DFT results

1. β-B$_{2}$O$_{3}$ (space group Cmc2$_{1}$, #36): r²SCAN max. k_t² 2.5 %, maximum longitudinal piezoelectric strain coefficient 2.1 pC/N, e$_{33}$,max 0.75 C/m², maximum effective transverse piezoelectric coefficient e$_{31}$,f 0.90 C/m², g$_{33}$,max 36.1 mV m/N, highest thin-film figure of merit for energy harvesting (e31,f²/ε) 14.3 GPa